Simulation summary

Task: estimate the r²SCAN+rVV10 result for KOsCl₆ (space group C2/c, No. 15).
Answer: mean Os spin moment together with the spin it induces in its surroundings 3 Bohr magnetons

Q: What does vdW-DF3-opt2 give for Sn₂P₂Se₆ (space group P2₁/c, No. 14)?
A: The ΔH_f is -0.25 eV/atom.

Q: What does DFT-r2SCAN give for Ag substituting for Rh in Sr3Au2Rh2Ge4 (space group C2/m) (1 in 6)?
A: The DOS near E_F (about ±0.4 eV) is 0.458 states/eV per atom.

Q: What does DFT-r2SCAN give for Ni₄Al (space group I4/m, No. 87)?
A: The plasma energy is 4.89 eV, the rms electron group velocity at E_F is 3.39 ×10⁵ m/s, the ρλ is 9.58 ×10⁻¹⁶ Ω m², the minimum plasma frequency is 4.83 eV, the Drude plasma energy (maximum over directions) is 4.99 eV and the ρλ product along the best axis is 8.61 ×10⁻¹⁶ Ω m².